Q: What does r²SCAN give for monoclinic calcium silver tantalum oxide Ca2Ag3TaO6 (C2/m) (at 300 K)?
A: The third-order force as a percentage of the second-order force for classical thermal displacements is 19, the percentage of the inverse lifetime of heat-carrying phonons due to four-phonon collisions is 19 and the coherences' conductivity κC as a percentage of total lattice thermal conductivity is 4.

Task: estimate the r2SCAN+rVV10 result for the 193Ir Mössbauer spectrum of monoclinic iridium vanadium selenide IrVSe4 (Cm).
Answer: Ir IS vs. Ir metal -0.49 mm/s